Calculations on chalcopyrite ZnGeAs2 with r2SCAN yield a shear modulus of 44 GPa and a Young's modulus of 109 GPa. With r2SCAN+U, we obtain for Mg4Mo2O9 [C2/c, #15] a formation energy of -2.55 eV per atom. Calculations on BaRhF6 [R-3m, #166] with r2SCAN yield a magnetic moment of 0.12 μB per atom. Calculations on a Zr atom occupying an Y lattice site paired with a vacant Y site in C-type Y2O3 with r2SCAN (remark: the host may rearrange around Zr_Y–v_Y(+2); the host may rearrange around v_Y(+1)) yield a binding energy (positive if they attract) (Zr_Y(+1) + v_Y(+1) → Zr_Y–v_Y(+2)) of 0.05 eV. Calculations on Sc4TiIn3 [I4/mmm, #139] with r2SCAN (remark: metallic, and in good metals electrons carry most of the heat) yield a bulk over shear modulus of 2.07, a longitudinal sound speed of 4.79 km/s, a transverse sound speed of 2.60 km/s, a mean sound speed of 2.90 km/s, a Debye temperature of 308 K and a minimum lattice thermal conductivity of 0.71 W/(m K). Calculations on SrCaAuP [F-43m] with r2SCAN yield a distance to the next valence band of 1.13 eV. Calculations on the YCu7O12(110) surface [Im-3, #204] (top layer half a plane of O, then 2 O and O, from the bulk band edges) with HSE06 yield a surface ionization energy of 7.61 eV. Calculations on Ni2PtNpO8 [Cmmm, #65] with r2SCAN+U yield a sizes of spin moments (with spin-orbit coupling, Ni) of 1.56 μB, a sizes of spin moments (with spin-orbit coupling, Np) of 1.03 μB and a net spin moment (with spin-orbit coupling) of 4.98 μB per formula unit. Calculations on YMn6In6 [Imm2, #44] with r2SCAN yield a mean Bader basin volume (Y) of 17.2 Å³, a mean Bader basin volume (Mn) of 15.7 Å³ and a mean Bader basin volume (In) of 23.8 Å³. Calculations on Mn on Sb's site in Ba2LaSbO6 [R-3] with HSE06 (remark: further charges may be stable) yield a transition level above valence band (-2/-3) of 4.15 eV and a transition level below conduction band (-2/-3) of 1.71 eV. Calculations on TiPt5Zn4 [P4/mmm, #123] with r2SCAN yield a mean Bader charge (Ti) of 1.49 e, a mean Bader charge (Pt) of -0.82 e and a mean Bader charge (Zn) of 0.65 e. With r2SCAN, we obtain for Mo2GaC [R3m, #160] a density of states within about 0.2 eV of the Fermi level of 0.485 states/eV per atom and a mean Fermi velocity of 4.779 10⁵ m/s. With r2SCAN+rVV10, we obtain for Ba3In2As4 [Pnnm] a volume of 32.2 Å³ per atom. With r2SCAN, we obtain for Y2NiIrSi4 [Amm2, #38] a bulk modulus of 134 GPa. Calculations on ordered ZnTe0.5Se0.5 [P3m1, #156] with HSE06 + SOC yield a undoped conductivity over relaxation time (600 K) of 2e-05 ×10¹⁸ per Ω m s and a undoped conductivity over relaxation time (900 K) of 0.0019 ×10¹⁸ per Ω m s. Calculations on FeH2P2O7 [C2/c, #15] with r2SCAN+U yield a mean spins with what they induce (Fe) of 4 μB.